Task: estimate the r2SCAN+rVV10 shifted to the HSE06 gap result for RbGe3As3 [Pnma].
Answer: n_∞ 3.32, ε_inf 11.0, refractive index at a wavelength of 589 nm 3.95, long-wavelength birefringence 0.346, birefringence (λ = 589 nm) 0.808 and lowest photon energy with direct absorption coefficient α_dir ≥ 1 μm⁻¹ 1.44 eV

Q: What does r2SCAN meta-GGA give for Ca2Pd6H [Fm-3m]?
A: The formation enthalpy is -0.53 eV/atom.

Q: What does r2SCAN meta-GGA give for the scandium zirconium silver oxide Sc2ZrAgO [P4/mmm]?
A: The ε′(633 nm) is 0.93 and the imaginary part of the dielectric function at 633 nm is 18.

Q: What does r2SCAN+rVV10 give for the thorium ruthenium telluride Th6RuTe2 [P-62m]?
A: The (ρλ)_max (worst transport axis) is 22.8 ×10⁻¹⁶ Ω m².

Q: What does r2SCAN+rVV10 give for C12H12N2O16Yb2 [P-1]?
A: The size of the spin moment per ytterbium atom with spin-orbit interaction included is 0.86 μB.

Experiment gives unstrained HgTe (F-43m) a refractive index of 3.7.
Task: estimate the GGA-PBEsol result for HgTe (mercuric telluride) [P3_221] (-2.4% uniaxial strain along [0001]).
Answer: photon energy at which the absorption coefficient reaches 10 μm⁻¹ 1.452 eV, R(589 nm) 56.76 %, refractive index at a wavelength of 589 nm 4.332, optical extinction coefficient at a wavelength of 589 nm 3.412, refractive index at a wavelength of 193 nm 1.173 and optical extinction coefficient at a wavelength of 193 nm 1.777

Task: estimate the r2SCAN meta-GGA result for the aluminum tin oxide Al4SnO7 [Pmn2_1] (at 600 K).
Answer: median mean free path Λ of thermal energy carriers 34 nm, median heat-carrier speed 2.8 km s⁻¹ and median τ of heat-carrying phonons 11 ps

Q: What does r2SCAN meta-GGA give for the Sc-Mg-Fe compound ScMgFe4 [F-43m]?
A: The σ_abs/V for a small spherical nanoparticle in water at λ = 400–700 nm is 18 μm²/μm³ and the σ_abs/V for a small spherical nanoparticle in water at λ = 700–1350 nm is 4.7 μm²/μm³.

Task: estimate the r2SCAN+SOC result for holes in BiCdSe2I [C2/m] (remark: The undoped crystal's own electrons and holes change the coefficient by 10 μV/K or more up to 10¹⁸ per cm³ at 900 K, and the second set's often at heavier doping and lower temperature too. Those values hang on the gap, and on giving electrons and holes the same relaxation time. r2SCAN usually makes a gap too narrow. HSE06 gives these bands a gap of 1.58 eV).
Answer: Seebeck coefficient at 900 K and a carrier concentration of 1e+18 cm⁻³ 751 μV K⁻¹, Seebeck coefficient at 900 K and a carrier concentration of 1e+19 cm⁻³ 592 μV K⁻¹, Seebeck coefficient at 900 K and a carrier concentration of 1e+20 cm⁻³ 395 μV K⁻¹ and Seebeck coefficient at 900 K and a carrier concentration of 1e+21 cm⁻³ 206 μV K⁻¹

Task: estimate the WC result for the zirconium titanium nitride ZrTiN2 [C2/m] (-4.5% uniaxial strain along [100]).
Answer: calculated band gap E_g 0.00 eV

Task: estimate the r2SCAN meta-GGA result for LiPdF3 [Immm].
Answer: hole mass along the a-axis 0.38 mₑ and hole effective mass along b 7.6 mₑ

Q: What does r2SCAN+rVV10 give for ZnInGaTeSe3 [P1] (remark: without LO-TO splitting)?
A: The highest optical phonon frequency at Γ is 241 cm^-1.